DFT results

At the r2SCAN level, Pd5AgP (P4/mmm) shows a zero point swelling of 0.44 % of volume, a volume at 300 K of 15.47 Å³/atom, a density at 300 K of 10.29 g/cm³, a static bulk modulus of 165 GPa, a bulk modulus at 0 K of 161 GPa and a bulk modulus at 300 K of 154 GPa. According to r2SCAN, Ni20Ga3B6 (Fm-3m) has a zero point swelling of 0.67 % of volume, a volume at 300 K of 9.82 Å³/atom, a density at 300 K of 8.45 g/cm³, a static bulk modulus of 236 GPa, a bulk modulus at 0 K of 230 GPa and a bulk modulus at 300 K of 225 GPa.